{"formula": "Ni3Co", "sg": "R-3m", "case": "(0001)-plane biaxial strain: +1.6%", "xc": "EAM (force field)", "energy relative to the unstrained cell [meV/atom]": 4.916, "mean in-plane stress, positive in tension [GPa]": 4.224}
{"formula": "In2Y2S", "sg": "R-3m", "case": "(0001)-plane biaxial strain: -1%", "xc": "PET-MAD-S 1.6 (machine-learned potential)", "energy relative to the unstrained cell [meV/atom]": 1.365, "mean in-plane stress, positive in tension [GPa]": -0.873}
{"formula": "Ga4Ni4Ru3FeMn4", "sg": "P-43m", "case": "uniaxial strain ε = -0.75% along [111]", "xc": "CHGNet 0.3.0 (machine-learned potential)", "energy relative to the unstrained cell [meV/atom]": 0.076, "uniaxial stress, positive in tension [GPa]": -0.977}
{"formula": "Ag4Y4Se3STe4", "sg": "Pm", "case": "under +5.4% shear between [001] and [010]", "xc": "MACE-MPA-0 (machine-learned potential)", "energy relative to the unstrained cell [meV/atom]": 4.031, "shear stress [GPa]": 0.860}
{"formula": "ZnS", "sg": "P6_3mc", "case": "uniaxial strain ε = -1.2% along [11-20]", "xc": "DFT-r2SCAN", "energy relative to the unstrained cell [meV/atom]": 0.990, "uniaxial stress, positive in tension [GPa]": -1.242}
{"formula": "LaCO3F", "sg": "P-62m", "case": "+1.2% shear strain between [0001] and [11-20]", "xc": "OFR2", "energy relative to the unstrained cell [meV/atom]": 0.228, "shear stress [GPa]": 0.466}
{"formula": "alpha-V2Mg2O7", "case": "uniaxial strain ε = -3% along [010]", "xc": "N12", "energy relative to the unstrained cell [meV/atom]": 4.784, "uniaxial stress, positive in tension [GPa]": -4.157}
{"formula": "C", "sg": "R-3m", "case": "+1.2% shear strain between [1-100] and [11-20]", "xc": "r²SCAN+rVV10", "remark": "doubtful: the cell may not be fully relaxed", "energy relative to the unstrained cell [meV/atom]": 1.820, "shear stress [GPa]": 5.450}
{"formula": "InB4NAs4", "sg": "R3m", "case": "(10-10)-plane biaxial strain: +2.4%", "xc": "DFT-PBEsol", "energy relative to the unstrained cell [meV/atom]": 15.32, "mean in-plane stress, positive in tension [GPa]": 6.944}
{"formula": "GaInSc3N5", "sg": "Imm2", "case": "(001)-plane biaxial strain: -4.5%, cell clamped out of plane", "xc": "MACE-MPA-0 (machine-learned potential)", "energy relative to the unstrained cell [meV/atom]": 77.34, "mean in-plane stress, positive in tension [GPa]": -26.91}
{"formula": "CuAl", "sg": "P6/mmm", "case": "uniaxial strain ε = +2.4% along [1-100]", "xc": "DFT-PBEsol", "remark": "doubtful", "energy relative to the unstrained cell [meV/atom]": 3.158}
{"formula": "SrCaO4", "sg": "C2", "case": "+1.5% biaxial strain in the (001) plane", "xc": "r²SCAN-L", "energy relative to the unstrained cell [meV/atom]": 2.209, "mean in-plane stress, positive in tension [GPa]": 2.107}
{"formula": "SnPb3Se3Te", "sg": "R3m", "case": "(0001)-plane biaxial strain: -3%", "xc": "r²SCAN+rVV10", "energy relative to the unstrained cell [meV/atom]": 12.61, "mean in-plane stress, positive in tension [GPa]": -2.156}
{"formula": "SrGa4O7", "sg": "C2/c", "case": "+0.8% uniaxial strain along [001]", "xc": "MACE-MPA-0+D3(BJ) (machine-learned potential)", "energy relative to the unstrained cell [meV/atom]": 0.360, "uniaxial stress, positive in tension [GPa]": 0.993}
{"formula": "ordered BeS0.5Se0.5", "sg": "P-4m2", "case": "(100)-plane biaxial strain: +2%", "xc": "DFT-r2SCAN", "energy relative to the unstrained cell [meV/atom]": 7.597, "mean in-plane stress, positive in tension [GPa]": 3.837}
{"formula": "ordered Mg0.8Zn0.2O", "sg": "Immm", "case": "(010)-plane biaxial strain: -3%, cell clamped out of plane", "xc": "DFT (LDA)", "energy relative to the unstrained cell [meV/atom]": 23.28, "mean in-plane stress, positive in tension [GPa]": -14.76}